First-principles data

| Compound | Space group | Case | Theory | Result |
|---|---|---|---|---|
| tetragonal Na2CdSiSe4 | I-42m, tetragonal | - | MGGAC | median ħω of optical transitions 7.046 eV |
| cubic BN | F-43m, cubic | applied [110]–[001] shear of +1.2% | DFT-PBEsol | median ħω of optical transitions 12.17 eV; strain energy 1.207 meV/atom; tangential stress 5.482 GPa |
| monoclinic Mg4CdBeS3Te3 | Cm, monoclinic | - | AK13 | median ħω of optical transitions 6.986 eV |